With r²SCAN+U, we obtain for BaV(PO4)2 (P-1) a formation energy relative to the convex hull of 15 meV/atom and a density of 3.96 g/cm^3.
Calculations on Mn2VO4 (manganese vanadium oxide) (P1) with r²SCAN+U yield a formation energy relative to the convex hull of 29 meV/atom and a density of 4.70 g/cm^3.
Calculations on NpV2O6 (neptunium vanadium oxide) (C2/m) with r²SCAN+U yield a formation energy relative to the convex hull of 13 meV/atom, a density of 6.85 g/cm^3 and a DFT+SOC formation energy of -2.894 eV atom⁻¹.
Calculations on CuFe2Cl6 (Cc) with r²SCAN+U+rVV10 yield a formation energy relative to the convex hull of 100 meV/atom and a density of 3.00 g/cm^3.